Calculated properties

r2SCAN+DMFT at 600 K with a fixed double counting predicts that Co₂NbGa [Fm-3m] (double counting: fixed, kelvin: 600) has a magnetic ions' share of the states at the poorer edge of the gap by DMFT, taken as 0 if there is no gap or a wide band sets it of 0.00 %.
PBEsol+DMFT at 600 K gives CaCu₃Ge₄O₁₂ [Im-3] a magnetic ions' share of the states at the poorer edge of the gap by DMFT, taken as 0 if there is no gap or a wide band sets it of 39 %.
r2SCAN+DMFT at 600 K gives Ni₁₁Ir [P-3m1] (double counting: following, bands: r2scan, kelvin: 600) a magnetic ions' share of the states at the poorer edge of the gap by DMFT, taken as 0 if there is no gap or a wide band sets it of 0.00 %.
PBEsol+DMFT at 600 K with a fixed double counting predicts that Mg₄Fe₄Co₂AlGe₆ [Cmm2] (double counting: fixed, bands: pbesol, kelvin: 600) has a magnetic ions' share of the states at the poorer edge of the gap by DMFT, taken as 0 if there is no gap or a wide band sets it of 0.00 %.
r2SCAN+DMFT at 600 K predicts that Ba₂NbMoO₆ [Fm-3m] (double counting: following, kelvin: 600) has a magnetic ions' share of the states at the poorer edge of the gap by DMFT, taken as 0 if there is no gap or a wide band sets it of 69 %.
r2SCAN+DMFT at 600 K with a fixed double counting gives Fe₇CoRh₆ [R-3] (double counting: fixed, bands: r2scan, kelvin: 600) a magnetic ions' share of the states at the poorer edge of the gap by DMFT, taken as 0 if there is no gap or a wide band sets it of 0.00 % and a mean lasting moment of the Fe atoms by DMFT of 2.74 μB.
PBEsol+DMFT at 600 K with a fixed double counting predicts that NbCrCo [Amm2] has a magnetic ions' share of the states at the poorer edge of the gap by DMFT, taken as 0 if there is no gap or a wide band sets it of 0.00 % and a mean lasting moment of the Cr atoms by DMFT of 0.32 μB.
PBEsol+DMFT at 600 K gives Li2MgFeO4 [P2/c] a magnetic ions' share of the states at the poorer edge of the gap by DMFT, taken as 0 if there is no gap or a wide band sets it of 44 %.